{"formula": "Li2TlReBr8", "sg": "P-1", "xc": "r2SCAN+rVV10", "minimum Li–Br interatomic distance [angstrom]": 2.48, "minimum Re–Br interatomic distance [angstrom]": 2.49, "minimum Tl–Br interatomic distance [angstrom]": 2.93}
{"formula": "ScSb", "sg": "#221", "xc": "r2SCAN", "minimum Sc–Sb interatomic distance [angstrom]": 3.14}
{"formula": "NiNbAs", "sg": "#62", "xc": "r2SCAN", "minimum Ni–As interatomic distance [angstrom]": 2.34, "minimum Nb–As interatomic distance [angstrom]": 2.68}
{"formula": "ErNaGeO4", "sg": "#62", "xc": "r2SCAN", "minimum Ge–O interatomic distance [angstrom]": 1.73, "minimum Er–O interatomic distance [angstrom]": 2.19, "minimum Na–O interatomic distance [angstrom]": 2.35}
{"formula": "MnMgNa2Cl6", "sg": "#146", "xc": "r2SCAN+U", "minimum Mg–Cl interatomic distance [angstrom]": 2.49, "minimum Mn–Cl interatomic distance [angstrom]": 2.52, "minimum Na–Cl interatomic distance [angstrom]": 2.73}
{"formula": "Ni5GeP2", "sg": "Immm", "xc": "r2SCAN", "minimum Ni–P interatomic distance [angstrom]": 2.18, "minimum Ni–Ge interatomic distance [angstrom]": 2.52}
{"formula": "GaZnHf2", "sg": "#123", "xc": "r2SCAN", "minimum Hf–Ga interatomic distance [angstrom]": 2.89, "minimum Hf–Zn interatomic distance [angstrom]": 2.89}
{"formula": "CaNi(AsO4)(OH)", "sg": "P212121", "xc": "r2SCAN+U", "minimum H–O interatomic distance [angstrom]": 0.97, "minimum As–O interatomic distance [angstrom]": 1.69, "minimum Ni–O interatomic distance [angstrom]": 1.95, "minimum Ca–O interatomic distance [angstrom]": 2.28}
{"formula": "C6H14F2MoN2O4", "sg": "#15", "xc": "r2SCAN+rVV10", "minimum H–C interatomic distance [angstrom]": 1.09, "minimum C–O interatomic distance [angstrom]": 1.26, "minimum N–C interatomic distance [angstrom]": 1.32, "minimum Mo–O interatomic distance [angstrom]": 1.70, "minimum Mo–F interatomic distance [angstrom]": 1.90}
{"formula": "ZnCrSc2C", "sg": "#123", "xc": "r2SCAN", "minimum Cr–C interatomic distance [angstrom]": 1.94, "minimum Sc–C interatomic distance [angstrom]": 2.28, "minimum Sc–Zn interatomic distance [angstrom]": 2.99}
{"formula": "Al2Pd6Ge", "sg": "#136", "xc": "r2SCAN", "minimum Pd–Ge interatomic distance [angstrom]": 2.50, "minimum Pd–Al interatomic distance [angstrom]": 2.58}
{"formula": "GaPd6Ba2Sb", "sg": "#166", "xc": "r2SCAN", "minimum Pd–Ga interatomic distance [angstrom]": 2.50, "minimum Pd–Sb interatomic distance [angstrom]": 2.57, "minimum Ba–Pd interatomic distance [angstrom]": 3.25}